Simulation summary

1. rock-salt YAs in Fm-3m: optB86b-vdW density of states within about 0.2 eV of the Fermi energy 0.112 states/eV per atom
2. B2 ZrRu in Pm-3m: r2SCAN density of states within about 0.2 eV of the Fermi energy 0.254 states/eV per atom
3. BaAlSi in P-6m2, on the lattice of BaAlGe: PBE density of states within about 0.2 eV of the Fermi energy 0.543 states/eV per atom, avg. Fermi velocity vF 4.477 10⁵ m/s
4. YC6 in Pm-3m, on the lattice of YB6: r2SCAN density of states within about 0.2 eV of the Fermi energy 0.289 states/eV per atom
5. hcp Mg in P63/mmc, +3% biaxial strain in the (10-10) plane: PBE density of states within about 0.2 eV of the Fermi energy 0.413 states/eV per atom, orientationally averaged unscreened plasma frequency 7.908 eV, bulk resistivity × MFP, directional mean 9.631 10⁻¹⁶ Ω m², direction-averaged in-plane stress σip (positive for tension) 1.435 GPa
6. CuAl2-type AgIn2: PW91 density of states within about 0.2 eV of the Fermi energy 0.390 states/eV per atom
7. AlB2-type YB2 in P6/mmm, -3.6% biaxial strain in the (0001) plane: WC density of states within about 0.2 eV of the Fermi energy 0.377 states/eV per atom, avg. Fermi velocity vF 5.780 10⁵ m/s, strain energy 40.12 meV per atom, direction-averaged in-plane stress σip (positive for tension) -15.42 GPa
8. monoclinic TiIrCo2Si4 in Pm, at 8 GPa: SCAN density of states within about 0.2 eV of the Fermi energy 0.625 states/eV per atom
9. GeSb2Se4, sheet, two layers, parallel, Se over a deeper Se: rev-vdW-DF2 density of states within about 0.2 eV of the Fermi energy 0.119 states/eV per atom
10. tetragonal V2TlS2 in I4/mmm, on the lattice of Ni2TlS2: PBEsol density of states within about 0.2 eV of the Fermi energy 0.506 states/eV per atom
11. GeP3 in R-3m, on the lattice of SnP3: r2SCAN density of states within about 0.2 eV of the Fermi energy 0.247 states/eV per atom
12. inverse perovskite Sc3InC: revTPSS (remark: doubtful) density of states within about 0.2 eV of the Fermi energy 0.136 states/eV per atom